O7 P2 Pt1 (P21/c, No. 14), n-type conduction; r2SCAN with spin–orbit coupling; thermoelectric power at 300 K and a carrier density of 1e+18 cm⁻³: -567 μV/K; thermoelectric power at 300 K and a carrier density of 1e+19 cm⁻³: -369 μV/K; thermoelectric power at 300 K and a carrier density of 1e+20 cm⁻³: -174 μV/K; thermoelectric power at 300 K and a carrier density of 1e+21 cm⁻³: -71 μV/K
In1 Ta1 Ti6 (R-3m, No. 166); DFT (r2SCAN); ⟨ε2^inter⟩ (800–2500 nm): 37
ordered CdSe0.875Te0.125 (Pm, No. 6); hybrid DFT (HSE06); lattice parameter a: 7.151 Å; b lattice parameter: 8.769 Å; lattice parameter c: 7.589 Å
monoclinic HfO2, zirconium–vacancy pair moving on the hafnium sublattice, q = -4; RPA+ on HSE06's orbitals (remark: this method missed its lab check); activation energy for migration along [0 0 1]: 3.25 eV